Calculated properties

Compound & Symmetry & Theory & Result \\
\hline
Cl6 Mn2 Sn1 & P$\bar{3}$1m & r2SCAN+U+rVV10 & valence-band separation E$_{v1}$ − E$_{v2}$ within the VBM spin channel 0.36 eV \\
Ho3 Pa1 S8 Tl3 & R$\bar{3}$m & r2SCAN+rVV10 & valence-band separation E$_{v1}$ − E$_{v2}$ within the VBM spin channel 1.23 eV \\
CaInCr2O8 & I-4m2 & r2SCAN+U & valence-band separation E$_{v1}$ − E$_{v2}$ within the VBM spin channel 1.80 eV \\
Fe1 Li4 O12 Sb1 Te2 & P1 & r2SCAN+U & valence-band separation E$_{v1}$ − E$_{v2}$ within the VBM spin channel 0.09 eV \\
O10 Sr4 Tc3 & I4/mmm & DFT-r2SCAN & valence-band separation E$_{v1}$ − E$_{v2}$ within the VBM spin channel 0.04 eV \\
Rb3Mn2Br5Cl2 & I4/mmm & r2SCAN+U+rVV10 & valence-band separation E$_{v1}$ − E$_{v2}$ within the VBM spin channel 0.00 eV \\
K1 O5 Pu1 Rb2 & Immm & DFT-r2SCAN & valence-band separation E$_{v1}$ − E$_{v2}$ within the VBM spin channel 0.08 eV \\
nickelous hydroxide & Cm & r2SCAN+U & valence-band separation E$_{v1}$ − E$_{v2}$ within the VBM spin channel 0.15 eV \\
Cs2 F6 Li1 Ni1 & C2/m & r2SCAN+U & valence-band separation E$_{v1}$ − E$_{v2}$ within the VBM spin channel 0.97 eV; absolute VBM↑–VBM↓ separation 0.88 eV \\
Tl2MnCrS4 & Fddd & r2SCAN+rVV10 & valence-band separation E$_{v1}$ − E$_{v2}$ within the VBM spin channel 0.26 eV \\
Cs2OsI2Cl4 & I4/mmm & r2SCAN+rVV10 & valence-band separation E$_{v1}$ − E$_{v2}$ within the VBM spin channel 0.34 eV \\
spinel cadmium iron oxide & Fd$\bar{3}$m & r2SCAN+U & valence-band separation E$_{v1}$ − E$_{v2}$ within the VBM spin channel 0.00 eV \\
As1 Li1 Mn1 O5 & P$\bar{1}$ & r2SCAN+U & valence-band separation E$_{v1}$ − E$_{v2}$ within the VBM spin channel 0.00 eV \\
C24H28Co2 & P-1 & r2SCAN+rVV10 & valence-band separation E$_{v1}$ − E$_{v2}$ within the VBM spin channel 1.09 eV \\
Cl2 Cu1 Ni2 O6 Se2 & C2/m & r2SCAN+U+rVV10 & valence-band separation E$_{v1}$ − E$_{v2}$ within the VBM spin channel 0.23 eV \\
C$_{16}$H$_6$Cu$_2$N$_{16}$ & P2$_1$/c & r2SCAN+rVV10 & valence-band separation E$_{v1}$ − E$_{v2}$ within the VBM spin channel 0.00 eV \\
V4O5F7 & P1 & r2SCAN+U & valence-band separation E$_{v1}$ − E$_{v2}$ within the VBM spin channel 0.13 eV \\
K2 O5 V2 & C2/m & r2SCAN+U & valence-band separation E$_{v1}$ − E$_{v2}$ within the VBM spin channel 0.00 eV \\
Cl8 Fe1 K6 & Immm & r2SCAN+U+rVV10 & valence-band separation E$_{v1}$ − E$_{v2}$ within the VBM spin channel 1.45 eV; absolute VBM↑–VBM↓ separation 0.86 eV \\
Mn2 Rh1 S4 & P4$_1$22 & DFT-r2SCAN & valence-band separation E$_{v1}$ − E$_{v2}$ within the VBM spin channel 0.00 eV \\
Ag1 O8 Pu1 S2 & C2/m & DFT-r2SCAN & valence-band separation E$_{v1}$ − E$_{v2}$ within the VBM spin channel 0.16 eV; absolute VBM↑–VBM↓ separation 1.37 eV \\
Cl6 Ga1 Rb2 Ti1 & C2/m & r2SCAN+U+rVV10 & valence-band separation E$_{v1}$ − E$_{v2}$ within the VBM spin channel 0.16 eV \\
K1 Ni1 S3 Sc1 & P2$_1$/m & DFT-r2SCAN & valence-band separation E$_{v1}$ − E$_{v2}$ within the VBM spin channel 0.00 eV \\
Ag5Co2F12 & C2/m & r2SCAN+U & valence-band separation E$_{v1}$ − E$_{v2}$ within the VBM spin channel 0.19 eV \\
Ba3Np2PuO9 & C2/m & DFT-r2SCAN & valence-band separation E$_{v1}$ − E$_{v2}$ within the VBM spin channel 0.00 eV \\
Ca1 Cs4 F12 Ni3 & R$\bar{3}$m & r2SCAN+U & valence-band separation E$_{v1}$ − E$_{v2}$ within the VBM spin channel 0.00 eV; absolute VBM↑–VBM↓ separation 0.17 eV \\
RbAg2TeCl8 & P-1 & r2SCAN+rVV10 & valence-band separation E$_{v1}$ − E$_{v2}$ within the VBM spin channel 0.02 eV \\
Ca1 Gd1 Li1 S3 & C2/m & DFT-r2SCAN & valence-band separation E$_{v1}$ − E$_{v2}$ within the VBM spin channel 0.12 eV \\
Am1 Cs2 O12 Te3 & R$\bar{3}$m & DFT-r2SCAN & valence-band separation E$_{v1}$ − E$_{v2}$ within the VBM spin channel 0.00 eV \\
F6 Mn1 Tl2 Zn1 & Fm$\bar{3}$m & r2SCAN+U & valence-band separation E$_{v1}$ − E$_{v2}$ within the VBM spin channel 0.31 eV \\
Hf2 K2 Mn1 Te6 & C2/m & r2SCAN+rVV10 & valence-band separation E$_{v1}$ − E$_{v2}$ within the VBM spin channel 0.00 eV \\
Cl5 Cr3 F1 & Cmmm & r2SCAN+U+rVV10 & valence-band separation E$_{v1}$ − E$_{v2}$ within the VBM spin channel 0.00 eV \\